DFT results

BeCd<sub>2</sub>O<sub>3</sub> [Cmc2<sub>1</sub>]; r2SCAN meta-GGA; vib. entropy (50 K): 15.0 J/(mol K); vib. entropy (100 K): 41.4 J/(mol K); vib. entropy (200 K): 89.4 J/(mol K); vib. entropy (298 K): 129.6 J/(mol K); vib. entropy (600 K): 218.4 J/(mol K); vib. entropy (1000 K): 291.0 J/(mol K)
DyCoC<sub>6</sub>N<sub>6</sub> [P6<sub>3</sub>/mmc]; r2SCAN meta-GGA; vib. entropy (50 K): 28 J/(mol K); vib. entropy (100 K): 84 J/(mol K); vib. entropy (200 K): 190 J/(mol K); vib. entropy (298 K): 277 J/(mol K); vib. entropy (600 K): 463 J/(mol K); vib. entropy (1000 K): 617 J/(mol K)
PrCo(CN)6 [P63/mmc]; r2SCAN meta-GGA; vib. entropy (50 K): 32 J/(mol K); vib. entropy (100 K): 95 J/(mol K); vib. entropy (200 K): 204 J/(mol K); vib. entropy (298 K): 293 J/(mol K); vib. entropy (600 K): 479 J/(mol K); vib. entropy (1000 K): 633 J/(mol K)
MnNb3S6 [P6322]; r2SCAN meta-GGA; vib. entropy (50 K): 13 J/(mol K); vib. entropy (100 K): 58 J/(mol K); vib. entropy (200 K): 160 J/(mol K); vib. entropy (298 K): 241 J/(mol K); vib. entropy (600 K): 403 J/(mol K); vib. entropy (1000 K): 528 J/(mol K)